Computed values

Compound & Symmetry & Method & Remark & Result \\
\hline
orthorhombic NiCo$_{5}$FePt & Immm, #71 & revPBE & another spin order may be lower & total magnetic moment 11.95 μB/formula unit \\
rhombohedral PtW & R$\bar{3}$m, #166 & r2SCAN & - & total magnetic moment 0.00 μB/formula unit \\
ferroelectric NbLiO$_{3}$ & - & r²SCAN+rVV10 & - & total magnetic moment 0.00 μB per formula unit \\
triclinic LiSr$_{8}$Cu$_{3}$As$_{7}$O$_{32}$Cl & P1, #1 & r²SCAN+U & - & net magnetic moment 0.00 μB per formula unit \\
orthorhombic NbNaO$_{3}$ & Pcca, #54 & r2SCAN & - & total magnetic moment per formula unit 0.00 μB \\
monoclinic Ga$_{8}$Ra$_{8}$O$_{19}$ & C2/m, #12 & HSE06 & - & total spin moment 0.00 μB per formula unit \\
tetragonal ZnSe$_{2}$C$_{2}$N$_{2}$ & P4$_{1}$2$_{1}$2, #92 & r2SCAN & - & total spin moment 0.00 μB/formula unit \\
monoclinic MnSi$_{2}$ & C2/m, #12 & r2SCAN & - & magnetic moment 0.00 μB per formula unit \\